Crystal  Symmetry  Case  Theory  Remark  Result
alpha-Ti  -  -3.6% (0001) biaxial strain, out-of-plane dimension fixed  PET-OMAD-S (machine-learned potential)  -  E(ε) − E(0) 35.05 meV/atom; average of the two in-plane principal stresses (tension taken as positive) -9.905 GPa
2H-SiC  P63mc  -0.8% biaxial strain in the (0001) plane  GFN1-xTB (tight binding)  -  E(ε) − E(0) 2.251 meV/atom; average of the two in-plane principal stresses (tension taken as positive) -4.037 GPa
wurtzite AlN  P63mc  +0.5% biaxial strain in the (0001) plane  PBE+D4  -  E(ε) − E(0) 0.687 meV/atom; average of the two in-plane principal stresses (tension taken as positive) 2.276 GPa
α-Sn  Fd-3m  (001)-plane biaxial strain: -1%  PET-OMAD-S (machine-learned potential)  -  E(ε) − E(0) 1.303 meV/atom; average of the two in-plane principal stresses (tension taken as positive) -0.586 GPa
HfSiC2  P3m1  uniaxial ε_[1-100] = +3%, ε⊥ = 0  rSCAN  -  E(ε) − E(0) 10.17 meV/atom; uniaxial stress σ (positive in tension) 8.271 GPa
intermetallic Au4InBi  R3  +1.5% [0001] uniaxial strain  DFT-PBEsol  -  E(ε) − E(0) 0.759 meV/atom; uniaxial stress σ (positive in tension) 0.741 GPa
Cd2Os2O7  Fd-3m  -3% uniaxial strain along [111], other dimensions held  PET-OMAD-S (machine-learned potential)  -  E(ε) − E(0) 10.67 meV/atom; uniaxial stress σ (positive in tension) -9.519 GPa
SiZrO4  I-4m2  -3.6% biaxial strain in the (001) plane, other dimensions held  rigid-ion Morse (force field)  doubtful: it relaxed to a cell whose proportions differ from the given one's by over 8%  E(ε) − E(0) 59.00 meV/atom; average of the two in-plane principal stresses (tension taken as positive) -24.75 GPa
Ta  Im-3m  (001)-plane biaxial strain: +0.75%  EAM (force field)  -  E(ε) − E(0) 1.440 meV/atom; average of the two in-plane principal stresses (tension taken as positive) 1.710 GPa
Ti2CGe MAX phase  P63/mmc  (0001)-plane biaxial strain: +1%  MACE-MPA-0 (machine-learned potential)  -  E(ε) − E(0) 2.669 meV/atom; average of the two in-plane principal stresses (tension taken as positive) 3.131 GPa
L12 TiPd3  Pm-3m  +0.8% uniaxial strain along [001]  MEAM (force field)  -  E(ε) − E(0) 0.220 meV/atom; uniaxial stress σ (positive in tension) 0.603 GPa
WO2Cl2  Pmc21  uniaxial ε_[100] = -3%, ε⊥ = 0  rev-vdW-DF2  -  E(ε) − E(0) 2.780 meV/atom; uniaxial stress σ (positive in tension) -1.129 GPa
GaBAs2  P-4m2  +2.4% (001) biaxial strain, out-of-plane dimension fixed  DFT-r2SCAN  -  E(ε) − E(0) 13.96 meV/atom; average of the two in-plane principal stresses (tension taken as positive) 4.919 GPa
t-PtBi2  -  (0001)-plane biaxial strain: -1%  DFT-PBE  doubtful  E(ε) − E(0) 1.722 meV/atom
ZrTe  P-6m2  -1.2% uniaxial strain along [0001]  PET-OMAD-S (machine-learned potential)  -  E(ε) − E(0) 1.483 meV/atom; uniaxial stress σ (positive in tension) -1.704 GPa
indium phosphide InP  -  -0.75% [001] uniaxial strain  PET-MAD-S 1.6 (machine-learned potential)  -  E(ε) − E(0) 0.188 meV/atom; uniaxial stress σ (positive in tension) -0.343 GPa
In3PAs2  Pmm2  +2% (001) biaxial strain, out-of-plane dimension fixed  DFT-r2SCAN  -  E(ε) − E(0) 8.905 meV/atom; average of the two in-plane principal stresses (tension taken as positive) 2.476 GPa
Al3P2Sb  I-4m2  +1.6% (001) biaxial strain, out-of-plane dimension fixed  PET-OMat-S+D3(BJ) (machine-learned potential)  -  E(ε) − E(0) 5.755 meV/atom; average of the two in-plane principal stresses (tension taken as positive) 2.443 GPa
GaBP2  P-4m2  (001)-plane biaxial strain: +2%  AM05  -  E(ε) − E(0) 8.170 meV/atom; average of the two in-plane principal stresses (tension taken as positive) 4.151 GPa
Ga5P2Bi3  Imm2  -4.5% biaxial strain in the (100) plane  PET-OMAD-S (machine-learned potential)  -  E(ε) − E(0) 31.28 meV/atom; average of the two in-plane principal stresses (tension taken as positive) -4.218 GPa
Al2BAs3  P3m1  +3.6% shear strain between [1-100] and [0001]  DFT-PBEsol  -  E(ε) − E(0) 3.119 meV/atom; shear stress τ 1.378 GPa
ilmenite-type MgGeO3  R-3  +1.5% uniaxial strain along [11-20], other dimensions held  DFT (LDA)  -  E(ε) − E(0) 2.252 meV/atom; uniaxial stress σ (positive in tension) 5.549 GPa
rock-salt LiCl  Fm-3m  +3.6% biaxial strain in the (001) plane  DFT-PBEsol  -  E(ε) − E(0) 7.450 meV/atom; average of the two in-plane principal stresses (tension taken as positive) 2.009 GPa
cadmium mercury zinc telluride Cd3Hg2Zn2Te7  R3m  (0001)-plane biaxial strain: +1.5%  Stillinger-Weber (force field)  -  E(ε) − E(0) 3.790 meV/atom; average of the two in-plane principal stresses (tension taken as positive) 1.238 GPa